DFT results

Ti7V2Sn2C8 (P-3m1) | DFT (r2SCAN) | volume of the unit cell 219.8 Å³ | number of atoms in the cell 19